r²SCAN run on H2Rh2Zn (I4/mmm) finished: magnetic moment = 0.00 μB per formula unit
r²SCAN run on Fe2Ni3Pd3 (Pmmm) finished: total spin moment per formula unit = 9.98 μB